hexagonal ordered W0.5Mo0.5Se2 (No. 187) | r²SCAN | NLO coefficient d_powder: 8.23 pm/V | max. d_SHG (all polarizations parallel): 11.9 pm/V | nonlinear optical Miller delta δM: 0.006 pm/V
tetragonal AgMgVO4 (silver magnesium vanadium oxide) (No. 82) | r²SCAN | NLO coefficient d_powder: 6.04 pm/V | max. d_SHG (all polarizations parallel): 8.26 pm/V | nonlinear optical Miller delta δM: 0.428 pm/V
cubic Zn4B6O13 (No. 217) | r²SCAN | NLO coefficient d_powder: 0.72 pm/V | max. d_SHG (all polarizations parallel): 0.98 pm/V | refr. index: 1.764 | nonlinear optical Miller delta δM: 0.076 pm/V; vs experiment: refractive index = 1.7464 (at 589 nm)
orthorhombic SrTaO2N (strontium tantalum oxynitride) (No. 46) | r²SCAN | NLO coefficient d_powder: 5.29 pm/V | max. d_SHG (all polarizations parallel): 9.40 pm/V | nonlinear optical Miller delta δM: 0.027 pm/V